LDA gives AlBNP [Pmm2] an average DOS within approximately ±0.2 eV of the Fermi level of 0.163 states/eV per atom and an avg. Fermi velocity v_F of 8.443 10⁵ m/s.

PBEsol predicts that Pd5Pt [#12] has an average DOS within approximately ±0.2 eV of the Fermi level of 2.062 states/eV per atom.

r2SCAN predicts that HfTe [#187] has an average DOS within approximately ±0.2 eV of the Fermi level of 0.114 states/eV per atom.

HSE06 predicts that CHf3O2 [#139] (lattice fixed to that of Hf3CN2) has an average DOS within approximately ±0.2 eV of the Fermi level of 0.301 states/eV per atom.

HSE06 gives MoNb3Ru2 [#65] ((001) biaxial strain, ε_∥ = +1.5%, ε_⊥ = 0) an average DOS within approximately ±0.2 eV of the Fermi level of 0.411 states/eV per atom, an E(ε) − E(0) of 12.85 meV atom⁻¹ and a mean in-plane normal stress in the tension-positive convention of 8.492 GPa.

HSE06 gives CaAuZn2Ge [I4mm] an average DOS within approximately ±0.2 eV of the Fermi level of 0.276 states/eV per atom, a modulus of rigidity (Hill average) of 29.19 GPa, a Young's modulus (Voigt–Reuss–Hill average) of 77.12 GPa, a second-order elastic constant C11 of 124.8 GPa, a second-order elastic constant C12 of 20.38 GPa and a second-order elastic constant C13 of 60.77 GPa.

r2SCAN gives PSiTi [#129] an average DOS within approximately ±0.2 eV of the Fermi level of 0.329 states/eV per atom, a modulus of rigidity (Hill average) of 90.66 GPa, a Young's modulus (Voigt–Reuss–Hill average) of 224.8 GPa, a second-order elastic constant C11 of 296.4 GPa, a second-order elastic constant C12 of 79.45 GPa and a second-order elastic constant C13 of 62.11 GPa.

r2SCAN predicts that CuSc2Si2 [#127] has an average DOS within approximately ±0.2 eV of the Fermi level of 0.500 states/eV per atom.

PBEsol gives Ga3SbN2As2 [Pm] an average DOS within approximately ±0.2 eV of the Fermi level of 0.095 states/eV per atom.

r2SCAN+D3(BJ)-ATM predicts that Ba2CaSe6Ta [#12] has an average DOS within approximately ±0.2 eV of the Fermi level of 0.427 states/eV per atom.

LAK gives RhTaTi2 [#40] an average DOS within approximately ±0.2 eV of the Fermi level of 0.965 states/eV per atom.

LDA predicts that Si3Sn [#51] ([001] axis strained uniaxially by -3%) has an average DOS within approximately ±0.2 eV of the Fermi level of 0.113 states/eV per atom.

PBEsol gives the (1 0 0) face of LaNRu2Si2 [#139] (film thickness 4.1 Å) (remark: doubtful) an average DOS within approximately ±0.2 eV of the Fermi level of 0.490 states/eV per atom.

r2SCAN gives AsCMgSc2 [#123] (lattice fixed to that of MgSc2CSb) an average DOS within approximately ±0.2 eV of the Fermi level of 0.394 states/eV per atom, a free-carrier plasma energy averaged over all directions of 3.305 eV, a free-carrier plasma energy in the ab plane of 3.149 eV, a c-axis Drude plasma frequency of 3.598 eV, a mean ρ_0 × λ over crystal directions of 20.54 10⁻¹⁶ Ω m² and a basal-plane ρλ of 21.33 10⁻¹⁶ Ω m².

mBEEF gives IrRhRuW [#47] (lattice fixed to that of WRuIrCo) an average DOS within approximately ±0.2 eV of the Fermi level of 0.372 states/eV per atom and an avg. Fermi velocity v_F of 6.525 10⁵ m/s.

rVV10 gives HfS2Se2Sn [#12] an average DOS within approximately ±0.2 eV of the Fermi level of 0.235 states/eV per atom, a modulus of rigidity (Hill average) of 17.70 GPa, a Young's modulus (Voigt–Reuss–Hill average) of 45.46 GPa and a Hill-averaged Poisson ratio of 0.284.

PBEsol gives Mo5Ru [P4/mmm] an average DOS within approximately ±0.2 eV of the Fermi level of 1.035 states/eV per atom, a free-carrier plasma energy averaged over all directions of 5.297 eV, a free-carrier plasma energy in the ab plane of 5.485 eV, a c-axis Drude plasma frequency of 4.900 eV, a mean ρ_0 × λ over crystal directions of 7.821 10⁻¹⁶ Ω m² and a basal-plane ρλ of 6.824 10⁻¹⁶ Ω m².

HSE06 predicts that CaZrCu2 [P4/mmm] has an average DOS within approximately ±0.2 eV of the Fermi level of 0.820 states/eV per atom.

PBEsol predicts that Bi2CdGe [#122] (lattice fixed to that of HgGeBi2) has an average DOS within approximately ±0.2 eV of the Fermi level of 0.122 states/eV per atom.

PBEsol predicts that InO4Sr2 [#139] has an average DOS within approximately ±0.2 eV of the Fermi level of 1.044 states/eV per atom, a modulus of rigidity (Hill average) of 43.22 GPa, a Young's modulus (Voigt–Reuss–Hill average) of 113.2 GPa, a second-order elastic constant C11 of 179.5 GPa, a second-order elastic constant C12 of 39.33 GPa and a second-order elastic constant C13 of 63.94 GPa.

r2SCAN+SOC gives C3Hf2Nb3Ti [#146] an average DOS within approximately ±0.2 eV of the Fermi level of 0.950 states/eV per atom.

r2SCAN+D3(BJ)+SOC gives Ga3Mg2Ru [#166] ((0001) biaxial strain, ε_∥ = -3%, ε_⊥ = 0) an average DOS within approximately ±0.2 eV of the Fermi level of 0.329 states/eV per atom, an E(ε) − E(0) of 22.91 meV atom⁻¹ and a mean in-plane normal stress in the tension-positive convention of -8.254 GPa.

HSE12 predicts that FeHf2In [#123] has an average DOS within approximately ±0.2 eV of the Fermi level of 0.295 states/eV per atom, a spin polarization near the Fermi level of 24.67 % and a largest on-site spin moment of 2.138 Bohr magnetons.

rev-vdW-DF2 gives AlPtZr [#189] ([1-100] axis strained uniaxially by -1%) (remark: doubtful: the average over energy may be far from the value at the Fermi level itself, and can even change the other way) an average DOS within approximately ±0.2 eV of the Fermi level of 0.680 states/eV per atom.